First-principles data

[r²SCAN and r²SCAN+rVV10] Ca4TeSe3 (space group P2/c): maximum polar LO phonon wavenumber = 261 cm^-1
[r²SCAN+U] Ni2InSbO6 (space group R3), at 300 K: cubic anharmonic force as a percentage of the harmonic force at classical thermal displacements = 14, percentage share of four-phonon interactions in the scattering of heat-conducting phonons = 3, percentage contribution of tunneling to thermal conductivity = 2
[r2SCAN] Ir2Mn (space group Cm, no. 8), (11-2) slab: surface formation energy = 2.46 J m-2
[r²SCAN with spin–orbit coupling] CrMgO4 (space group C2/m, no. 12), free holes (remark: The holes are so heavy that they may hop rather than move in bands, which the calculation assumes): Seebeck coefficient α for a doping density of 1e+18/cm³ at 600 K = 804 μV K⁻¹, Seebeck coefficient α for a doping density of 1e+19/cm³ at 600 K = 606 μV K⁻¹, Seebeck coefficient α for a doping density of 1e+20/cm³ at 600 K = 407 μV K⁻¹, Seebeck coefficient α for a doping density of 1e+21/cm³ at 600 K = 207 μV K⁻¹
[HSE06 with spin–orbit coupling] In2Ag2Te3Se (space group C2, no. 5), negative charge carriers (e⁻): Seebeck coefficient α for a doping density of 1e+18/cm³ at 900 K = -336 μV K⁻¹, Seebeck coefficient α for a doping density of 1e+19/cm³ at 900 K = -164 μV K⁻¹
[r2SCAN] Ni2ThLa (space group P2_1/m, no. 11): density of states at the Fermi level = 0.75 per eV per atom
[HSE06] ZnMg2As2 (space group P3m1, no. 156): E_f = -0.59 eV per atom
[HSE06] Ag2Co3P4O14 (space group P-1, no. 2): calculated smallest direct band-gap energy E_g,dir = 3.78 eV
[HSE06] Ag3RbS2 (space group C2/m, no. 12), P-on-S substitution (site 2 of 2), sublattice concentration 1/12: calculated widest gap in the density of states around E_F = 0.809 eV, calculated energy separation between the highest filled and lowest empty states = 0.000 eV
[HSE06] amorphous Si40N40O20, Tl-on-Si substitution (remark: this method failed its lab check in oxides; a learned potential made the glass): σ of ε(0/-1) − E_VBM over sites = 0.47 eV, σ of ε(-1/-2) − E_VBM over sites = 0.57 eV
[r²SCAN+rVV10] PaTlCl5 (space group C2/c, no. 15): Cl 3p electron count per atom (filled states) = 5.3, mean energy of the filled chlorine 3p states measured from the valence band edge = -4.01 eV
[r2SCAN] CaC2O4 (space group Pmna, no. 53): electronic dielectric constant = 2.22, ionic dielectric constant = 2.08, index of refraction = 1.49, birefringence = 0.131, reflectance in the transparent region below the gap = 0.039, α_e = 7.55 Å³ per formula unit
[r²SCAN+rVV10] Fr4As2S5 (space group Cm, no. 8): calculated smallest direct band-gap energy E_g,dir = 2.46 eV, calculated electronic band gap E_g with SOC included = 2.29 eV, calculated SOC-corrected minimum direct gap = 2.43 eV
[r2SCAN] Nb4NiP (space group P4/mcc): maximum phonon frequency = 377 cm^-1, arithmetic mean of the phonon frequencies = 204 cm^-1, first-moment Debye temperature = 392 K, maximum phonon gap = 0 cm^-1, zero-point energy correction = 38.0 meV atom⁻¹, heat capacity per unit mass at constant volume and 298 K = 0.297 kJ/(kg K)
[HSE06] Tb3SbO7 (space group Cmcm, no. 63): electronic dielectric constant = 3.80, index of refraction = 1.95, birefringence = 0.008, reflectance in the transparent region below the gap = 0.104, α_e = 16.9 Å³ per formula unit
[HSE06] Zr2Y2S7 (space group C2/m, no. 12): calculated E_g (direct) = 2.575 eV